First-principles data

With GGA-PBEsol, we obtain for TaTiV2Si2 [P4mm] a V/N of 14.3 Å³ per atom. Calculations on CaAsPN4 [Cc] with r2SCAN+D4 yield a conduction-band effective mass of 0.61 m_e. With r²SCAN, we obtain for Zr2VS4 [C2/m] an elastic stiffness C11 of 172 GPa, an elastic stiffness C12 of 56.7 GPa, an elastic stiffness C13 of 31.4 GPa, an elastic stiffness C22 of 159 GPa, an elastic stiffness C23 of 39.2 GPa and an elastic stiffness C33 of 170 GPa. With r²SCAN, we obtain for RbV2O4(IO3)3 [Ima2] a DOS effective mass m_d* of the conduction band of 4.3 m_e, a CB effective density of states at 300 K of 2.2e+20 per cm³, an energy separation to the next conduction band of 0.01 eV, a valence-band hole effective mass of 1.7 m_e, a m*_DOS,h of 4.0 m_e and an effective DOS N_v (T = 300 K) of 2e+20 per cm³. Calculations on Zn on Te's site in ZnBeTe2 [Pmn21] (site 2a at 0 0.86 0.23, in the growth that favours it most) with r2SCAN+rVV10 with HSE06 band edges yield a defect formation energy at mid-gap of 3.18 eV. Calculations on the inner-shell 4f electrons of W atoms in Td-WTe2 (reference: tungsten, in space group 229) with r²SCAN yield a core-electron binding energy (CEBE) measured from the Fermi level of 31.39 eV, a core-level shift of -0.01 eV, an initial-state contribution to the core-level shift of 0.13 eV and a final-state contribution to the core-level shift of -0.15 eV. Calculations on Sr2AgTe3 [Cmcm] with r2SCAN+rVV10 yield a 4d-projected local density of states at the Fermi level per eV per silver atom of 0.30, a 4d-projected local density of states at the Fermi level per eV per strontium atom of 0.18, a 5s-projected local density of states at the Fermi level per eV per tellurium atom of 0.009 and a 5p-projected local density of states at the Fermi level per eV per tellurium atom of 1.01. Calculations on rhombohedral double perovskite Ba2BiSbO6 with r²SCAN yield a mean atoms-in-molecules (AIM) charge on Ba of 1.59 e, a mean atoms-in-molecules (AIM) charge on Bi of 1.99 e, a mean atoms-in-molecules (AIM) charge on Sb of 3.00 e and a mean atoms-in-molecules (AIM) charge on O of -1.36 e. Calculations on NaTlNbCl6 [P-31c] with r2SCAN+rVV10 yield a DOS effective mass m_d* of the conduction band of 1.0 m_e, a CB effective density of states at 300 K of 2.5e+19 per cm³, an energy difference from the first conduction band to the next with the same spin of 0.07 eV, a separation between E_c↑ and E_c↓ of 0.43 eV, a valence-band hole effective mass of 4.0 m_e and a m*_DOS,h of 3.9 m_e. Calculations on Pt3AuBe2 [P4/mmm] with r²SCAN yield a calculated E_g of 0.00 eV. With SCAN+rVV10, we obtain for ordered HgS0.5Se0.5 [P-4m2] an E_f of -0.18 eV/atom. Calculations on Ca2MgAu3Ga4 [P-4m2] with r²SCAN yield an elastic shear modulus of 21.2 GPa, a Young's modulus E of 58.1 GPa, a Poisson's ratio σ of 0.37, a density of 7.94 g/cm³, a bulk modulus −V(∂P/∂V) of 73.4 GPa and a universal anisotropic index of 1.5.